Within mTASK, Cs₂HfBr₅I in I4mm is found to have a computed lowest direct bandgap of 4.101 eV.
Within r²SCAN, W₃NiB₃ in Cmcm is found to have an ε_1 at 633 nm of 4.1 and an optical dielectric constant (imaginary part, 633 nm) of 26.
Within HSE06, on the structure from r2SCAN+U, delafossite cuprous ferrite in R3̄m is found to have a high-frequency dielectric constant (HSE06) of 6.23.
Nb₂FePtSn₂ in I4̄2d (+3% (100) biaxial strain) was studied in HSE, where its frequency of the lowest Γ-point optical mode (negative values denote imaginary frequencies) equals 83.13 cm-1.
C₇H₆MnN₄O₂ in P2₁/c was studied in r2SCAN+rVV10, where its energy separation to the next valence band of the same spin equals 0.00 eV.
Within r²SCAN, FeCoGe₂(101̄) in P2₁ is found to have a γ_surf of 1.1 J m⁻².
Na₄PaNp₃N₈ in R3̄m was studied in r²SCAN, where its computed full band gap of the gapped spin channel equals 2.48 eV.
Mg2SnTe2Se2 in P2 (at 6 GPa) was studied in GGA-PBEsol, where its frequency of the lowest Γ-point optical mode (negative values denote imaginary frequencies) equals 40.77 cm-1.
Sr₃Ni₂Ga₉ in Immm was studied in r²SCAN, where its imaginary part of the interband dielectric function at 0.5 eV equals 72, its imaginary part of the interband dielectric function at 0.75 eV equals 40, its imaginary part of the interband dielectric function at 1 eV equals 37, its imaginary part of the interband dielectric function at 1.25 eV equals 29, its imaginary part of the interband dielectric function at 1.5 eV equals 24 and its imaginary part of the interband dielectric function at 2 eV equals 21.
EuLiTeH in P4/nmm was studied in SevenNet-0 (machine-learned potential), where its shear modulus (VRH average) equals 17.08 GPa, its E_Hill equals 44.36 GPa, its elastic stiffness coefficient c11 equals 70.93 GPa, its elastic stiffness coefficient c12 equals 18.73 GPa, its elastic stiffness coefficient c13 equals 30.10 GPa and its elastic stiffness coefficient c33 equals 39.60 GPa.
SrY₂Ag₂ in P4/mbm was studied in r²SCAN, where its free-carrier plasma energy without interband screening equals 2.38 eV, its smallest eigenvalue of the unscreened plasma frequency tensor equals 2.21 eV, its lowest bulk plasmon energy equals 10.68 eV, its localized surface plasmon resonance quality factor −ε_1/ε_2 at 633 nm equals 0.75, its fraction of incident sunlight absorbed by an opaque specimen equals 37 % and its visible light transmittance of a 10 nm film equals 45 %.
NiPt in Pmmn was studied in r²SCAN, where its free-carrier plasma energy without interband screening equals 6.76 eV, its smallest eigenvalue of the unscreened plasma frequency tensor equals 6.61 eV, its localized surface plasmon resonance quality factor −ε_1/ε_2 at 633 nm equals 0.63, its fraction of incident sunlight absorbed by an opaque specimen equals 26 %, its visible light transmittance of a 10 nm film equals 18 % and its hyperbolic spectral bandwidth Δ(ħω) equals 0.00 eV.
Within GW (G0W0@r2SCAN), tungsten ditelluride in P6̄m2 is found to have a computed direct band gap of 1.34 eV, a Z_VBM of 0.74, a quasiparticle weight at the conduction band minimum of 0.76, a computed band-gap energy (incl. SOC) of 1.00 eV and a computed min. direct gap (incl. SOC) of 1.06 eV. In the lab, WTe2 (1T', 6-layer polytype) shows a band gap of 0.06 eV (quantum spin Hall monolayer on bilayer graphene/6H-SiC, ARPES).
The calcium self-interstitial in Ca₃Ti₂O₇ in Cmc2₁ (at the defect's most favorable μ limit) was studied in r2SCAN with HSE06 band edges (remark: further charges may be stable), where its formation energy (E_F = E_g/2) equals -0.38 eV.
K₂TaF₈ in P1̄ was studied in r²SCAN, where its density of states effective mass for electrons equals 19 m_0, its conduction-band effective DOS at 300 K equals 2.1e+21 per cm³, its separation between the lowest conduction band and the next one of the same spin equals 2.94 eV, its energy of the opposite-spin conduction band minimum above the CBM equals 2.98 eV, its DOS effective mass m*_DOS (holes) equals 30 m_0 and its effective density of states at the valence band edge at 300 K equals 4.1e+21 per cm³.
Within HSE06+BSE, strontium peroxide in C2/c (-1.5% (001) biaxial strain) is found to have a ground-state direct-exciton binding energy of 2.464 eV, an optical gap (lowest bright exciton) of 4.697 eV and an index of refraction at 589 nm (excitons included) of 1.839.